Crystal  Symmetry  Method  Theoretical band gap [eV]
monoclinic SrZnF$_5$  C2/c  HSE06  1.4